* Br6 Cs1 Na1 Pt1 (space group No. 149): r2SCAN+rVV10 electrons per atom (filled shells, Cs 5p) 6.0, band centre from the valence band top (filled shells, Cs 5p) -6.85 eV, electrons per atom (filled shells, Pt 5d) 8.2, band centre from the valence band top (filled shells, Pt 5d) -3.20 eV, electrons per atom (filled shells, Br 4p) 5.4, band centre from the valence band top (filled shells, Br 4p) -1.28 eV
* Bi1 O4 P1 (space group No. 31): r²SCAN electrons per atom (filled shells, O 2p) 5.0, band centre from the valence band top (filled shells, O 2p) -3.21 eV
* Er3Cu4Sn4 (space group Immm): r²SCAN interband ε2 (0.5 eV) 33, interband ε2 (0.75 eV) 23, interband ε2 (1 eV) 18, interband ε2 (1.25 eV) 16, interband ε2 (1.5 eV) 23, interband ε2 (2 eV) 17
* Co1 Hf1 Si2 Ta1 (space group No. 119): PBEsol+DMFT largest lasting moment of a d shell in the paramagnet 0.626 μB, largest instantaneous moment of a d shell 1.522 μB, mass enhancement of the quasiparticles 1.496
* Al1 Cr2 O6 Sc1 (space group No. 146), uniaxial [0001] strain of -0.8%: LDA+U net moment 0.60 μB per atom
* C₆H₉NO₅S (space group No. 4): r2SCAN+rVV10 energy of formation -0.57 eV per atom
* Cs1 Cu1 Pu1 S3 (space group No. 63): r2SCAN+rVV10 quadrupole coupling size (Cu) 2.69 MHz, highest NQR line (Cu) 1.41 MHz
* Fe1 O7 P2 Rb1 (space group No. 14): r2SCAN+U energy of formation -2.41 eV per atom
* Au1 Ni1 Ru1 V1 (space group No. 47), in the VRuPtAu lattice: WC (remark: doubtful) density of states within about 0.2 eV of the Fermi level 0.971 states/eV per atom, mean Fermi velocity 2.394 10⁵ m/s, spin polarisation near the Fermi level 62.21 %, largest spin moment on one atom 1.042 μB
* LiNb4O6 (space group Pmmm): r²SCAN interband ε2 (0.5 eV) 4.4, interband ε2 (0.75 eV) 4.6, interband ε2 (1 eV) 7.3, interband ε2 (1.25 eV) 7.2, interband ε2 (1.5 eV) 8.4, interband ε2 (2 eV) 13
* Co2 Ge1 N1 Sr1 (space group No. 63), (100) slab, thickness t = 7.8 Å: r²SCAN surface energy 1.53 J/m²
* stage-1 EuC₆, Eu-151 Mossbauer data: r²SCAN isomer shift against EuF3 (Eu) -11.7 mm/s, quadrupole coupling (Eu) -24.18 mm/s, field gradient Vzz (Eu) -19.2 ×10²¹ V/m², field gradient's asymmetry (Eu) 0.00
* Sb substituting for N at the In₀.₂₅Ga₀.₇₅N/GaN(0001) heterointerface, 2.85×10¹⁴ cm⁻²: HSE06 segregation energy (from the interior of GaN) -0.63 eV, segregation energy (from the interior of In0.25Ga0.75N) -0.12 eV, partition energy (inside In0.25Ga0.75N less inside GaN) -0.51 eV
* Au2 Ga3 Mg1 (space group No. 71): r²SCAN permittivity at 633 nm (ε1) -12, permittivity at 633 nm (ε2) 26
* ordered AlSb₀.₇₅As₀.₂₅ (space group No. 215): r2SCAN+rVV10 mean linear thermal expansion at 300 K 4.6 ppm/K, mean linear thermal expansion from 300 to 1000 K 5.2 ppm/K, fully quasi harmonic thermal expansion at 300 K 4.7 ppm/K, mean Gruneisen parameter at 300 K 0.61, thermal pressure at 300 K 0.83 MPa/K, zero point swelling 0.40 % of volume
* Ba4 Ga1 O1 (space group No. 11): r²SCAN volume 41.5 Å³ per atom
* Cl6 H8 N2 Tc1 (space group No. 225): r2SCAN+rVV10 shifted to the HSE06 gap onset of direct absorption at 10 per μm 3.50 eV, direct absorption at 589 nm 0.00 per μm, efficiency of an ideal solar cell 0.5 μm thick by direct absorption 1.1 %
* cubic GeTe(100)/CaSe(100), coincidence cell 2: r2SCAN+rVV10 work of separation 0.401 J/m², shortest distance across 2.77 Å, interface dipole 0.564 eV
* Ca1 Pt2 Sc1 Zr1 (space group No. 119): r²SCAN interband ε2 (3 eV) 7.4, interband ε2 (5 eV) 9.5
* Cl2 F2 V1 (space group No. 13), at 4.5 gigapascals: rVV10 lowest optical phonon at the zone centre (negative if imaginary) 84.68 cm⁻¹
* F6 Mg2 Sr1 (space group No. 162): r²SCAN rms displacement along one axis at 298 K (Sr) 0.094 Å, rms displacement along one axis at 298 K (Mg) 0.091 Å, rms displacement along one axis at 298 K (F) 0.116 Å
* Ba3SrAg4 (space group Pm): r²SCAN volume 35.1 Å³ per atom
* In3 N2 P1 (space group No. 44), (100) slab, thickness t = 7.4 Å: r²SCAN mean distance to the nearest neighbour 2.176 Å, distance between the film's outermost nuclei 6.764 Å, shortest distance between two atoms 2.064 Å
* O6 Pb2 Sn1 Ti1 (space group No. 146), neutral lead vacancy (V_Pb) (site 2 of 2), supercell size: 30 atoms, reference: pure elements: r2SCAN+rVV10+SOC defect formation energy 4.52 eV